crystal & space group & system & functional & E$_{m}$(V_Na) along the lowest-barrier path (MLIP) [eV] \\
\hline
sodium indate (NaInO$_{2}$) & Fd-3m, No. 227 & ion: Na, by: vacancy, directions: 1 & a learned potential (on structures that it relaxed and DFT didn't) & 0.67 \\